Simulation summary

Formula & Space group & System & expt. & Method & Remark & Result \\
\hline
amorphous Hf0.7Tb0.3O1.85 on GaN & - & - & - & r2SCAN with hybrid band edges & a learned potential made the glass; this method failed a lab check: barrier for electrons; 4f levels left out & conduction band offset (CBO, the insulator relative to the semiconductor) 1.765 eV \\
non-crystalline 76.3SnO$_{2}$–16.1GeO$_{2}$–7.5Ga$_{2}$O$_{3}$ (mol%) & - & - & - & r2SCAN+rVV10 & a learned potential made the glass & electronic dielectric constant 4.10; static dielectric constant 13.5 \\
triclinic Ge$_{5}$Si$_{11}$ & P1, no. 1 & - & - & DFT-r2SCAN & - & powder d$_{eff}$ 0.92 pm/V; max. d$_{SHG}$ (all polarizations parallel) 1.69 pm/V; Miller's ratio 0.001 pm/V \\
orthorhombic CsSr$_{2}$Cl$_{5}$ & Immm, no. 71 & - & - & r2SCAN+rVV10 shifted to the HSE06 gap & - & direct absorption edge (α = 1 μm⁻¹) 6.59 eV; computed absorption onset relative to the band gap 0.39 eV; direct absorption edge (α = 10 μm⁻¹) 7.54 eV; direct-transition absorption coefficient α(589 nm) 0.00 per μm; ideal solar cell efficiency for a 0.5 μm thick absorber with direct absorption only 0.0 % \\
Ba4Zr3O10 & I4/mmm & - & - & DFT-r2SCAN & - & crystallographic density D$_{x}$ 6.10 g/cm^3; energy relative to the most stable decomposition products 0 meV per atom; cohesion energy 6.65 eV/atom \\
tetragonal AgSnSiSe$_{4}$ & I-4, no. 82 & - & - & r2SCAN+rVV10 & - & atomic volume 28.3 A^3/atom \\
trigonal In$_{2}$S$_{3}$ & P3$_{1}$12, no. 151 & - & In2S3 (β, I41/amd): smallest direct gap = 2.03 eV (300 K, optical) & DFT-HSE06 & - & computed smallest valence-to-conduction band separation at the same k-point 1.81 eV \\
monoclinic Hf$_{2}$S$_{2}$SeTe & Pm, no. 6 & two-dimensional structure, 1 layer & - & DFT (LDA) & - & computed band gap 0.00 eV \\
monoclinic PdTeS & C2/m, no. 12 & - & - & DFT-HSE06 & - & computed band gap in the presence of spin-orbit coupling 0.00 eV \\
orthorhombic Zn$_{2}$HfO$_{4}$ & Imma, no. 74 & - & - & DFT-PBEsol & - & lowest zone-center optical phonon frequency (negative if imaginary) 42.05 cm⁻¹; ⟨ε$_{∞}$⟩ 4.588; directionally averaged long-wavelength refractive index 2.142 \\
amorphous B50Si50 at 2.318 g/cm³ & - & - & - & r2SCAN+rVV10 & a learned potential made the glass; this method failed its lab check; its conductivities tend to be low & Allen-Feldman thermal conductivity at 600 K 0.839 W/mK \\
Fm-3m Cu(100) on Pnma NiGe(001) & - & - & - & r2SCAN+rVV10 & - & ideal work of separation 2.74 J m-2; d$_{min}$ (film–substrate) 2.29 Å; CPD 0.0387 eV \\
Cu2ZnSnSe4 & I-42m & electrons & - & HSE06 + SOC & - & thermoelectric power at 300 K and a carrier density of 1e+18 cm⁻³ -197 μV/K; thermoelectric power at 300 K and a carrier density of 1e+19 cm⁻³ -66 μV/K; thermoelectric power at 300 K and a carrier density of 1e+20 cm⁻³ -51 μV/K \\
W2SeS3 & Pm & - & - & r2SCAN + SOC & The undoped crystal's own electrons and holes change the coefficient by 10 μV/K or more up to 10¹⁸ per cm³ at 900 K, and the second set's often at heavier doping and lower temperature too. Those values hang on the gap, and on giving electrons and holes the same relaxation time. r2SCAN usually makes a gap too narrow. HSE06 gives these bands a gap of 1.39 eV & ratio of electrical conductivity to relaxation time at 600 K without doping 0.00027 ×10¹⁸ per Ω m s; ratio of electrical conductivity to relaxation time at 900 K without doping 0.014 ×10¹⁸ per Ω m s \\
tetragonal Pd$_{8}$In$_{2}$Bi & P4/mmm, no. 123 & - & - & DFT-r2SCAN & - & Bader partial charge averaged over Pd sites -0.28 e; Bader partial charge averaged over In sites 0.85 e; Bader partial charge averaged over Bi sites 0.54 e \\
monoclinic Sr$_{3}$Ca$_{3}$Ga$_{4}$As$_{8}$ & C2, no. 5 & - & - & r2SCAN+D3(BJ) & - & effective mass of electrons 0.35 m_0 \\
triclinic Cr(O$_{2}$)F$_{4}$ & P-1, no. 2 & - & - & r2SCAN+rVV10 & - & second-order elastic constant C$_{11}$ 125 GPa; second-order elastic constant C$_{12}$ 11.8 GPa; second-order elastic constant C$_{13}$ 4.5 GPa; second-order elastic constant C$_{22}$ 29.8 GPa; second-order elastic constant C$_{23}$ 5.0 GPa; second-order elastic constant C$_{33}$ 24.8 GPa \\
orthorhombic Bi$_{5}$Nb$_{3}$O$_{15}$ & Pnc2, no. 30 & - & - & DFT-HSE06 & - & computed smallest valence-to-conduction band separation at the same k-point 2.56 eV \\
monoclinic Ca$_{3}$MnO$_{4}$ & C2/m, no. 12 & - & - & DFT-r2SCAN & - & maximum atomic magnetic moment μ$_{max}$ 4.29 μ_B; μ$_{0M}$ 0.00 T; energy gain of the FM state over the most stable alternative spin configuration -6 meV per magnetic atom \\
ZnGa2O4 & Imma & Zn migration by the interstitial mechanism, charge: 2, path: the easiest & - & HSE06 on a learned potential's paths & - & migration barrier 0.03 eV \\
tetragonal Sc$_{4}$RuCu & P4/mmm, no. 123 & - & - & DFT-r2SCAN & - & average Bader volume of Sc 14.9 Å^3; average Bader volume of Ru 30.6 Å^3; average Bader volume of Cu 29.7 Å^3 \\
tetragonal Sc$_{5}$CoNi$_{4}$ & P4/mmm, no. 123 & (1 1 0) surface, 8.8 Å film & - & DFT-r2SCAN & - & computed band gap 0.00 eV \\
Sc6Mg2C & Fm-3m & - & - & DFT-r2SCAN & - & intensity reflection coefficient at 450 nm 42 %; intensity reflection coefficient at 550 nm 45 %; intensity reflection coefficient at 633 nm 49 %; intensity reflection coefficient at 650 nm 51 % \\
trigonal Na$_{2}$BaMg(PO$_{4}$)$_{2}$ & P-3, no. 147 & - & - & DFT-r2SCAN & - & ratio of bulk modulus to shear modulus 1.70; longitudinal wave velocity 6.35 km s⁻¹; S-wave velocity V$_{S}$ 3.64 km s⁻¹; mean acoustic wave velocity 4.05 km s⁻¹; T$_{Debye}$ 525 K; glass limit of κ$_{lat}$ 1.4 W/mK \\
tetragonal KAlTe$_{2}$ & I4/mcm, no. 140 & (2 1 1) surface & - & r2SCAN+rVV10 & - & E$_{surf}$ 0.38 J m-2 \\
tetragonal Rh$_{2}$PdAl & P4/mmm, no. 123 & on the lattice of Rh2CuAl & - & DFT-HSE06 & - & lowest zone-center optical phonon frequency (negative if imaginary) 76.35 cm⁻¹ \\
tetragonal Li$_{2}$PbCl$_{4}$ & I-42d, no. 122 & - & - & DFT-r2SCAN & - & electron effective mass in the ab plane 0.73 m_0; m$_{e}$*[001] 3.0 m_0 \\
tetragonal Ba$_{2}$Mg$_{3}$AuSn$_{4}$ & P-4m2, no. 115 & - & - & DFT-r2SCAN & - & ħω_p (intraband, unscreened) 3.51 eV; lowest principal unscreened plasma frequency 2.18 eV; first (lowest) plasmon energy 11.22 eV; total solar absorptance of an opaque surface 45 %; visible transmittance T$_{vis}$ at a film thickness of 10 nm 25 %; spectral extent of optical hyperbolicity 0.34 eV \\
Sc6PtAg5 & Immm & - & - & DFT-r2SCAN & - & ħω_p (intraband, unscreened) 4.17 eV; lowest principal unscreened plasma frequency 3.65 eV; first (lowest) plasmon energy 11.32 eV; plasmonic quality factor −ε$_{1}$/ε$_{2}$ at 633 nm 0.51; total solar absorptance of an opaque surface 40 %; visible transmittance T$_{vis}$ at a film thickness of 10 nm 54 % \\
orthorhombic Li$_{3}$YIn$_{4}$ & Fmm2, no. 42 & - & - & DFT-r2SCAN & - & ΔH$_{f}$ -0.42 eV/atom \\
V8Mn2Fe & C2/m & - & - & DFT-r2SCAN & - & μ$_{0M}$ 0.027 T; spin polarisation at the Fermi level 4 % \\
cubic BaSrAlTaO$_{6}$ & F-43m, no. 216 & - & - & HSE06+BSE & - & binding energy E$_{b}$ of the lowest-energy direct exciton 0.756 eV; n at 589 nm including e–h interaction 2.171 \\